Simulation summary

La3Os2O10 (C2/m) by r2SCAN => mean Bader charge (La) 2.23 e, mean Bader charge (Os) 2.31 e, mean Bader charge (O) -1.13 e
C8H17NO8 (P-1) by r²SCAN+rVV10 => mean Bader charge (C) 0.76 e, mean Bader charge (H) 0.29 e, mean Bader charge (O) -1.23 e, mean Bader charge (N) -1.14 e
KErMo2O8 (Pbcn) by r2SCAN => mean Bader charge (K) 0.90 e, mean Bader charge (Er) 2.29 e, mean Bader charge (Mo) 2.75 e, mean Bader charge (O) -1.09 e
CrFe2SnC (C2/m) by r2SCAN => mean Bader charge (Cr) 0.84 e, mean Bader charge (Fe) 0.49 e, mean Bader charge (Sn) -0.26 e, mean Bader charge (C) -1.56 e
MnPtTe4 (C2/m) by r²SCAN+rVV10 => mean Bader charge (Mn) 0.85 e, mean Bader charge (Pt) -0.41 e, mean Bader charge (Te) -0.11 e
TlPbBiS3 (P2_1/m) by r²SCAN+rVV10 => mean Bader charge (Tl) 0.60 e, mean Bader charge (Pb) 1.04 e, mean Bader charge (Bi) 1.36 e, mean Bader charge (S) -1.00 e
Pd5AuSe8 (F-43m) by r2SCAN => mean Bader charge (Pd) 0.27 e, mean Bader charge (Au) 0.04 e, mean Bader charge (Se) -0.17 e
SrFe4P12 (Im-3) by r2SCAN => mean Bader charge (Sr) 1.37 e, mean Bader charge (Fe) 0.34 e, mean Bader charge (P) -0.23 e
WMoTe2Se2 (P3m1) by r²SCAN+rVV10 => mean Bader charge (W) 0.95 e, mean Bader charge (Mo) 0.87 e, mean Bader charge (Te) -0.34 e, mean Bader charge (Se) -0.58 e
Sr3PdAg (P21/c) by r2SCAN => mean Bader charge (Sr) 1.19 e, mean Bader charge (Pd) -1.94 e, mean Bader charge (Ag) -1.63 e
BaHgZnF6 (P312) by r2SCAN => mean Bader charge (Ba) 1.76 e, mean Bader charge (Hg) 1.31 e, mean Bader charge (Zn) 1.51 e, mean Bader charge (F) -0.76 e
Ba3Ga8Sn3 (C2/m) by r2SCAN => mean Bader charge (Ba) 1.19 e, mean Bader charge (Ga) -0.28 e, mean Bader charge (Sn) -0.44 e
CsAcSiSe4 (P2_1/m) by r²SCAN+rVV10 => mean Bader charge (Cs) 0.82 e, mean Bader charge (Ac) 2.03 e, mean Bader charge (Si) 2.25 e, mean Bader charge (Se) -1.28 e
orthorhombic CaTiO3 (Pnma) by r2SCAN => mean Bader charge (Ca) 1.60 e, mean Bader charge (Ti) 2.34 e, mean Bader charge (O) -1.31 e
LaMn4Si2 (P4_2/mnm) by r2SCAN => mean Bader charge (La) 1.42 e, mean Bader charge (Mn) 0.27 e, mean Bader charge (Si) -1.25 e
Cs2BiWO4(PO4) (Ibca) by r2SCAN => mean Bader charge (Cs) 0.90 e, mean Bader charge (Bi) 2.15 e, mean Bader charge (W) 2.90 e, mean Bader charge (P) 3.85 e, mean Bader charge (O) -1.34 e